Simulation summary

formula  space group  system  functional  remark  result
amorphous B50N30Si14H6 at 2.748 g/cm³  -  -  r²SCAN  a learned potential made the glass  static k value 13.776
C2/c LiTa3O8(110) on Pm-3m BaZrO3(110)  -  -  r2SCAN+rVV10  -  ideal work of separation 1.95 J/m^2; shortest interatomic distance across the interface 1.86 angstrom; interfacial dipole 2.35 eV
alpha-BaZn2As2  Pnma  -  r2SCAN+rVV10  -  mass per unit volume 6.09 g/cm³; E$_{hull}$ (compound itself excluded from the hull) -121 meV/atom; cohesive energy 3.19 eV per atom
Ga4GeSb2Se  I-42m  -  r2SCAN+rVV10  -  zz component of the Ga electric-field-gradient tensor in its principal axis system 10.1 ×10²¹ V/m²; EFG asymmetry parameter η at the Ga site 0.52; magnitude of the Ga quadrupole coupling constant 41.7 MHz; highest nuclear quadrupole resonance frequency of gallium 21.8 MHz; zz component of the Ge electric-field-gradient tensor in its principal axis system -1.47 ×10²¹ V/m²; EFG asymmetry parameter η at the Ge site 0.00
Mg2HgS3  Fdd2  -  r²SCAN  -  aa component of the lattice thermal conductivity tensor at 300 K (BTE with r2SCAN force constants) 1.71 W/(m K); κ$_L$ along b at 300 K (r2SCAN, phonon BTE) 1.77 W/(m K); c-axis lattice thermal conductivity at 300 K from the Boltzmann transport equation with r2SCAN 1.79 W/(m K); r2SCAN BTE mean free path Λ$_{50}$ at 50% thermal conductivity accumulation at 300 K 25.1 nm; isotope-pure κ$_{ph}$ at T = 300 K, averaged over directions (BTE, r2SCAN) 1.78 W/(m K); four-phonon scattering rate of heat-carrying phonons normalized to their total rate at 300 K (Boltzmann equation, r2SCAN functional) 23.0 %
MgZn3Ga  P21/m  -  r²SCAN  -  ε$_1$ at 633 nm -22; imaginary dielectric function ε$_2$(633 nm) 45
3R-tantalum(IV) selenide  -  +4.5% shear strain between [1-100] and [11-20]  HSE06+D3(BJ)  without LO-TO splitting  highest Γ-point phonon frequency 269 1/cm
Tl$_3$PrTm$_2$Se$_6$  C2/m  -  HSE  4f levels left out  calculated lowest direct bandgap 2.00 eV; calculated SOC-corrected band gap 1.64 eV; calculated direct band gap with SOC 1.85 eV
Al(111)/CdO(100) junction  -  -  r2SCAN+rVV10  this method failed a lab check: work of separation  ideal work of separation 1.63 J/m^2
La$_2$IrSn$_2$  C2/m  -  r²SCAN  -  ΔE$_f$ -0.85 eV per atom
Sr$_2$CaF$_6$  Immm  -  r2SCAN+U ΔSCF, scaled to measurement  -  estimated position of the lowest-energy 4f–5d absorption of divalent europium 2.97 eV
ScMnRhPd  F$\bar{4}$3m  -  r²SCAN  -  ε$_2$ at 0.5 eV excluding the intraband (Drude) term 74; ε$_2$ at 0.75 eV excluding the intraband (Drude) term 48; ε$_2$ at 1 eV excluding the intraband (Drude) term 30; ε$_2$ at 1.25 eV excluding the intraband (Drude) term 21; ε$_2$ at 1.5 eV excluding the intraband (Drude) term 20; ε$_2$ at 2 eV excluding the intraband (Drude) term 13